According to r²SCAN, CoNiGe2 in Pmc21, #26 (remark: metallic, and in good metals electrons carry most of the heat) has a κ_e (Wiedemann–Franz, 300 K) of 21 W/m-K, a bulk/shear modulus ratio of 1.81, a compressional wave velocity of 5.57 km/s, a shear wave velocity of 3.14 km/s, a mean sound velocity v_m of 3.49 km/s, a Debye temperature T_D of 441 K and a minimum phonon thermal conductivity of 1.2 W/m-K.
According to HSE, Sn2Nb2O7 in P-1, #2 has a calculated minimum direct band gap of 1.50 eV.